Simulation summary

With r2SCAN, we obtain for SrCd2H6 (C2/m) a cell volume V (Z = 2) of 292.6 Å³.

With r2SCAN, we obtain for YCo4Ni (P63/mmc) a unit-cell volume (Z = 2) of 164.0 Å³.

With PBEsol, we obtain for rhombohedral Li4Fe3NiO8 (R-3m, no. 166) a volume of the unit cell (hexagonal axes) of 387.6 Å³ and a number of formula units Z of 3.

With MACE-MPA-0 (machine-learned potential), we obtain for triclinic Zn3SnHg2S6 (P1, no. 1) a unit cell volume (Z = 1) of 290.9 Å³.

Calculations on tetragonal Nb4Ni14PbSb2 (I4/mmm, no. 139) with r2SCAN yield a volume of the unit cell (42 atoms) of 606.9 Å³.

Calculations on zincblende CdS with mBEEF yield a conventional cell volume of 206.5 Å³ and a number of formula units Z of 4.

With r2SCAN, we obtain for rhombohedral HfZrCN (R3m, no. 160) a unit cell volume (hexagonal axes, 12 atoms) of 147.7 Å³.

Calculations on orthorhombic TaV3Mo4 (Pmmm, no. 47) with PBEsol yield a volume of the unit cell (Z = 1) of 117.0 Å³.

Calculations on rhombohedral Ga3PO7 (R3m, no. 160) with r2SCAN yield a cell volume V (hexagonal axes) of 364.6 Å³ and a number of atoms in the cell of 33.

Calculations on monoclinic ZnCdH2O2F2 (Pm, no. 6) with r2SCAN yield a unit cell volume (8 atoms) of 81.52 Å³.

With rev-vdW-DF2, we obtain for SnGeSTe (R3m) a cell volume V (hexagonal axes, 12 atoms) of 315.8 Å³.

Calculations on La3Ag2Al (P-3m1) with r2SCAN yield a volume of the conventional unit cell of 167.3 Å³ and a number of formula units Z of 1.

Calculations on orthorhombic CsAu2I3 (Cmcm, no. 63) with r2SCAN+rVV10 yield a unit cell volume of 913.2 Å³ and a number of atoms in the cell of 24.

Calculations on InIr3S6 (Pc) with r2SCAN yield a volume of the conventional unit cell of 341.2 Å³ and a number of atoms in the cell of 20.

Calculations on hexagonal GdAuIn (P-62m, no. 189) with PBE yield a cell volume of 214.5 Å³, a number of formula units Z of 3 and a volume per atom of 23.84 Å³.

With r2SCAN, we obtain for triclinic Ba2CaRuSb3 (P-1, no. 2) a cell volume (Z = 10) of 2418 Å³.

With PBEsol, we obtain for cubic Tl3VSe4 (I-43m, no. 217) a conventional cell volume of 449.7 Å³, a number of atoms in the cell of 16 and a volume per atom of 28.11 Å³.

Calculations on rhombohedral InBe4Au3 (R3, no. 146) with PBE yield a conventional cell volume (hexagonal axes, 24 atoms) of 330.9 Å³.

With r2SCAN, we obtain for MgVCrCuZnSn (C2/m) a unit cell volume of 771.4 Å³ and a number of formula units Z of 8.

Calculations on monoclinic Cs2ScInO4 (P2/m, no. 10) with HSE06 yield a volume of the unit cell (8 atoms) of 132.5 Å³.

With MACE-MPA-0 (machine-learned potential), we obtain for tetragonal In2TaNbO8 (I-4m2, no. 119) a cell volume V of 305.6 Å³ and a number of atoms in the cell of 24.

With PBEsol, we obtain for monoclinic MnReGe2 (P2_1, no. 4) a unit cell volume of 110.1 Å³ and a number of atoms in the cell of 8.

Calculations on ScNiAl (Cmcm) with r2SCAN yield a volume of the unit cell (Z = 8) of 368.9 Å³.

With r2SCAN, we obtain for tetragonal SrCuRhSb2 (P4/nmm, no. 129) a unit-cell volume (10 atoms) of 224.3 Å³ and a volume per atom of 22.43 Å³.

With PBEsol, we obtain for NaAlSi3 (I4mm) a unit cell volume of 190.4 Å³ and a number of atoms in the cell of 10.

With r2SCAN+rVV10, we obtain for triclinic Ge2SSe3 (P-1, no. 2) a unit-cell volume of 272.2 Å³ and a number of atoms in the cell of 12.

With LDA, we obtain for orthorhombic Sr2MgP2 (Cmc2_1, no. 36) a volume of the conventional unit cell of 510.6 Å³, a number of atoms in the cell of 20 and a volume per atom of 25.53 Å³.

With PBEsol, we obtain for SnGeS2 (P4/mmm) a unit-cell volume of 85.65 Å³ and a number of formula units Z of 1.

Calculations on rocksalt InSe with r2SCAN yield a unit cell volume of 201.4 Å³ and a number of atoms in the cell of 8.

Calculations on orthorhombic BaBeHF3 (Pnma, no. 62) with r2SCAN yield a unit-cell volume (24 atoms) of 325.4 Å³ and a volume per atom of 13.56 Å³.

Calculations on orthorhombic LiRu3Al4 (Pmmm, no. 47) with r2SCAN yield a cell volume (8 atoms) of 107.4 Å³.

Calculations on monoclinic KAsSeS (Cm, no. 8) with rev-vdW-DF2 yield a volume of the unit cell (8 atoms) of 224.6 Å³.